| crystal | space group | method | result |
|---|---|---|---|
| B2 ScRh | - | DFT (LDA) | cell volume (Z = 1) 31.36 Å³ |
| half-Heusler HfPtGe | - | DFT-PBEsol | cell volume (12 atoms) 227.0 Å³ |
| K2ZnS2 | Ibam | DFT-r2SCAN | cell volume 523.4 Å³; number of formula units Z 4 |
| Sc3TaN4 | Cmmm | DFT-r2SCAN | cell volume 176.2 Å³; number of formula units Z 2 |
| HfTi2Ga | Cmcm | DFT-r2SCAN | cell volume (Z = 4) 280.8 Å³; volume per atom 17.55 Å³ |
| hcp Ni | - | ADP (force field) | cell volume (2 atoms) 21.90 Å³ |
| CaCdZnSb2 | P3m1 | SevenNet-0 (machine-learned potential) | cell volume 140.2 Å³; number of formula units Z 1 |
| Sr8Cu8O17 | C2/m | DFT-r2SCAN | cell volume (Z = 2) 856.0 Å³; volume per atom 12.97 Å³ |
| Sr2PbSnO6 | P21/c | DFT-r2SCAN | cell volume 280.0 Å³; number of atoms in the cell 20 |
| Ag11ScRuO4(PO4)3 | P1 | DFT-r2SCAN | cell volume 450.6 Å³; number of atoms in the cell 32 |
| Hf3Zr | P6_3/mmc | DFT-r2SCAN | cell volume 181.1 Å³; number of formula units Z 2; volume per atom 22.64 Å³ |
| Nb2V5Cu3 | P2/m | DFT-r2SCAN | cell volume (Z = 3) 414.0 Å³ |